compound  space group  method  result
ThTeI$_{2}$  No. 12  r2SCAN+D4  unit-cell volume 606.7 Å³; number of formula units Z 4
In$_{3}$ZnSc$_{4}$  No. 123  r2SCAN  unit cell volume 170.8 Å³; number of formula units Z 1
graphitic zinc(II) oxide  -  PBEsol  unit-cell volume (4 atoms) 45.49 Å³
CoRuNiGa3  I4/mmm  PET-OMat-S (machine-learned potential)  cell volume 307.4 Å³; number of atoms in the cell 24
Tl$_{2}$SeCl$_{2}$F$_{4}$  No. 139  r2SCAN+rVV10  unit cell volume (18 atoms) 428.2 Å³
SnCdNa$_{2}$  No. 194  PBE  unit-cell volume (Z = 2) 225.4 Å³; volume per atom 28.18 Å³
L12 Rh$_{3}$Hf  -  rev-vdW-DF2  unit-cell volume (4 atoms) 60.16 Å³; volume per atom 15.04 Å³
TiSiO$_{4}$ (titanium orthosilicate)  No. 3  PBEsol  unit cell volume 286.9 Å³; number of formula units Z 3; volume per atom 15.94 Å³
Sn$_{4}$SSe$_{2}$Te  No. 119  r2SCAN  cell volume V (16 atoms) 448.0 Å³
ZrInNaF$_{6}$  No. 149  r2SCAN+SOC  unit cell volume (9 atoms) 165.9 Å³
Sr$_{2}$Li$_{3}$NaO$_{4}$  No. 8  SevenNet-0 (machine-learned potential)  conventional cell volume 265.7 Å³; number of formula units Z 2
rhombohedral Cs₃TaSeTe₃  R3m, No. 160  PET-OMat-S (machine-learned potential)  unit cell volume (hexagonal axes, 24 atoms) 1183 Å³
SnCd$_{4}$SiO$_{8}$  No. 82  PBEsol  cell volume V 409.9 Å³; number of formula units Z 2
Ba3Ag2O2  Pnma  r2SCAN+rVV10  unit-cell volume 856.5 Å³; number of formula units Z 4
Hg2AlIn3Se8  C2  PBEsol  unit cell volume 775.7 Å³; number of formula units Z 2; volume per atom 27.70 Å³
Zr6B3N2  C2/m  r2SCAN  volume of the conventional unit cell 326.4 Å³; number of formula units Z 2
LaRu2Ga3  Cmcm  r2SCAN  unit-cell volume 439.4 Å³; number of formula units Z 4
As$_{4}$Se$_{3}$S$_{3}$  No. 11  r2SCAN+rVV10  cell volume 471.2 Å³; number of formula units Z 2
TiMnO$_{4}$  No. 14  r2SCAN+U  volume of the unit cell (Z = 2) 118.4 Å³; volume per atom 9.870 Å³
IrGaCl$_{6}$  No. 5  r2SCAN+rVV10  volume of the unit cell (Z = 2) 359.5 Å³; volume per atom 22.47 Å³
1T-hafnium diselenide  No. 164  PBE+D3(BJ)  cell volume (Z = 1) 72.54 Å³
Ra$_{2}$Ba$_{4}$As$_{3}$I$_{3}$  No. 2  PET-MAD-S 1.6 (machine-learned potential)  unit cell volume (Z = 1) 520.9 Å³; volume per atom 43.41 Å³
B$_{2}$SeS  No. 166  r2SCAN  volume of the unit cell (hexagonal axes) 379.0 Å³; number of formula units Z 6
AgYBaSSe$_{2}$  No. 63  PBEsol  unit cell volume 595.3 Å³; number of atoms in the cell 24